Calculated properties

Task: estimate the r2SCAN meta-GGA result for Zn2AuCaGe (I4mm, no. 107).
Answer: nearest neighbours (Au–Ge) 2.53 Å, nearest neighbours (Zn–Ge) 2.53 Å and nearest neighbours (Ca–Ge) 3.19 Å